ZrNiAg2 (space group Cmcm) by r2SCAN meta-GGA → unit cell volume (16 atoms) 272.3 Å³
Sr2Pd (space group I4/mmm) by r2SCAN meta-GGA → unit cell volume 208.4 Å³, number of formula units Z 2
BeF2 (space group P6222) by DFT (PBEsol) → unit cell volume 110.6 Å³, number of formula units Z 3
BaYAs (space group I4/mmm) by MACE-MPA-0 (machine-learned potential) → unit cell volume 385.9 Å³, number of atoms in the cell 12
Cr3Si-type Nb3Pt by OFR2 → unit cell volume 135.8 Å³, number of formula units Z 2
CrSn4C5 (space group P3m1) by PET-OMat-S (machine-learned potential) → unit cell volume (10 atoms) 153.6 Å³
K3Y2TiS6 (space group C2/m) by r2SCAN meta-GGA → unit cell volume 587.5 Å³, number of atoms in the cell 24
Pd2CuSn (space group Pmmm) by HSEsol+SOC → unit cell volume (Z = 4) 239.7 Å³
Cd2Ge2As3P (space group C2) by PET-MAD-S 1.6 (machine-learned potential) → unit cell volume 392.4 Å³, number of formula units Z 2
rock-salt KBr by revTPSS → unit cell volume 298.2 Å³, number of atoms in the cell 8
ZrSnSe4 (space group P-4m2) by DFT (PBE) → unit cell volume 155.0 Å³, number of atoms in the cell 6
FeCoPd4Ni10 (space group C2/m) by r2SCAN meta-GGA → unit cell volume (Z = 2) 383.3 Å³, volume per atom 11.98 Å³
LaCoGe (space group I4_1md) by r2SCAN meta-GGA → unit cell volume 262.2 Å³, number of formula units Z 4, volume per atom 21.85 Å³
Li2GeO3 (space group Cmc21) by r2SCAN+rVV10 → unit cell volume 250.3 Å³, number of atoms in the cell 24
W3Pb (space group Pm-3n) by SCAN → unit cell volume (Z = 2) 134.3 Å³
InSn (space group C222) by SevenNet-0 (machine-learned potential) → unit cell volume 457.8 Å³, number of formula units Z 8